Within DFT (r2SCAN), CaLaPtCu in Amm2, #38 is found to have a unit cell volume of 194.2 Å³ and a number of formula units Z of 2.

BaSeO3 (barium selenite) in P21/m, #11 was studied in DFT (PBEsol), where its conventional cell volume equals 170.3 Å³, its number of formula units Z equals 2 and its volume per atom equals 17.03 Å³.

Within PET-OMAD-S (machine-learned potential), CsLi3S2 in P-3m1 is found to have a unit cell volume of 186.7 Å³ and a number of atoms in the cell of 6.

Within DFT (r2SCAN), Ca2C3 in I4/mmm is found to have a unit cell volume (10 atoms) of 148.8 Å³ and a volume per atom of 14.88 Å³.

Within DFT (PBEsol), BaMg3Al2 in P6/mmm, #191 is found to have a unit-cell volume (6 atoms) of 153.7 Å³.

Within DFT (PBE), SnH in P42/mmc is found to have a unit cell volume (Z = 2) of 68.17 Å³.

Within DFT (PBE), Ta2BeB in Amm2, #38 is found to have a volume of the unit cell of 96.96 Å³ and a number of formula units Z of 2.

RhCo in P-3m1, #164 was studied in SevenNet-0 (machine-learned potential), where its unit-cell volume (4 atoms) equals 50.97 Å³.

Within vdW-DF2, cubic triniobium tin is found to have a unit cell volume (8 atoms) of 160.1 Å³.

Within DFT-LDA, WMoIrRh in Pmmm, #47 is found to have a volume of the unit cell of 57.30 Å³ and a number of atoms in the cell of 4.

Within DFT (r2SCAN), CoZn2In in Pmmm, #47 is found to have a cell volume V of 138.4 Å³, a number of formula units Z of 2 and a volume per atom of 17.30 Å³.

Within GFN1-xTB (tight binding), GaAl6PAs6 in Imm2, #44 is found to have a unit cell volume of 613.4 Å³ and a number of atoms in the cell of 28.

hexagonal niobium diboride was studied in optPBE-vdW, where its volume of the unit cell equals 28.13 Å³, its number of atoms in the cell equals 3 and its volume per atom equals 9.376 Å³.

Within hybrid DFT (HSE06), KBO2 (potassium metaborate) in I-42d, #122 is found to have a volume of the unit cell of 159.7 Å³ and a number of formula units Z of 4.

NiSnCl6 in R3 was studied in DFT-LDA, where its volume of the unit cell (hexagonal axes) equals 525.4 Å³ and its number of formula units Z equals 3.

Within DFT-LDA, GeSiCSn in P3m1, #156 is found to have a conventional cell volume (Z = 2) of 144.8 Å³.